DFT results

At the DFT-LDA level, AcAgOSe (P4/nmm) shows a Debye temperature from elastic constants of 253.5 K.
At the GGA-PBEsol level, La$_2$InTe (Cmcm) shows a Debye temperature from elastic constants of 205.3 K.